Within HSE06+D3, GaCl2I (C2/m) is found to have a volume of the conventional unit cell (Z = 4) of 591.5 Å³. Within GGA-PBEsol, tetragonal SrTiO3 (I4/mcm) is found to have a volume of the conventional unit cell (20 atoms) of 236.1 Å³. SbS$_2$ (C2) was studied in PET-OMat-S+D3(BJ) (machine-learned potential), where its volume of the conventional unit cell (Z = 8) equals 544.3 Å³ and its volume per atom equals 22.68 Å³. CaFeAlGe$_2$ (P3m1) was studied in r²SCAN, where its volume of the conventional unit cell equals 104.2 Å³, its number of formula units Z equals 1 and its volume per atom equals 20.85 Å³. Y$_7$Al$_{16}$NbN$_{24}$ (Pm) was studied in r2SCANh, where its volume of the conventional unit cell equals 587.0 Å³ and its number of formula units Z equals 1. Within PET-OMAD-S (machine-learned potential), Al$_2$TaVO$_8$ (P2) is found to have a volume of the conventional unit cell of 115.5 Å³, a number of formula units Z of 1 and a volume per atom of 9.621 Å³. Within WC, hexagonal LaCl$_3$ is found to have a volume of the conventional unit cell of 209.0 Å³, a number of atoms in the cell of 8 and a volume per atom of 26.12 Å³. Within r²SCAN, Cd$_2$Zn$_4$S$_2$TeSe$_3$ (Cm) is found to have a volume of the conventional unit cell of 589.0 Å³ and a number of atoms in the cell of 24. KAg$_2$BS$_3$ (C2/c) was studied in r2SCAN+rVV10, where its volume of the conventional unit cell equals 579.0 Å³, its number of formula units Z equals 4 and its volume per atom equals 20.68 Å³. Within r²SCAN, gamma-TiFeH$_2$ (Cmmm) is found to have a volume of the conventional unit cell (16 atoms) of 122.7 Å³. ZrAuGa (F-43m) was studied in MACE-MPA-0 (machine-learned potential), where its volume of the conventional unit cell (Z = 4) equals 251.6 Å³ and its volume per atom equals 20.96 Å³. Nb$_{14}$RhSn (Cmmm) was studied in r²SCAN, where its volume of the conventional unit cell (Z = 2) equals 573.1 Å³ and its volume per atom equals 17.91 Å³.